First-principles data

Task: estimate the r²SCAN result for Mg₅InGa in P4/mmm, no. 123.
Answer: real part ε1 of the complex permittivity for 633 nm light -25 and imaginary part of the dielectric function at 633 nm 24